r2SCAN with HSE06 band edges predicts that the oxygen self-interstitial (Oᵢ) in brownmillerite Sr₂In₂O₅ (Ima2) (in the growth that favours it most) (remark: further charges may be stable) has a defect formation energy at mid-gap of 1.12 eV.
r2SCAN with HSE06 band edges predicts that nitrogen on the selenium site (NSe) in Sr₂Zn₂O₂SeS (P3m1) (in the growth that favours it most) (remark: further charges may be stable) has a defect formation energy at mid-gap of 2.04 eV.
r2SCAN with HSE06 band edges predicts that carbon on the phosphorus site (CP) in Mg₂SnSiP₄ (I4̄) (in the growth that favours it most) has a defect formation energy at mid-gap of 2.50 eV.
r2SCAN+rVV10 with HSE06 band edges predicts that lanthanum on the germanium site (LaGe) in α-GeTe (in the growth that favours it most) (remark: further charges may be stable) has a defect formation energy at mid-gap of 1.67 eV.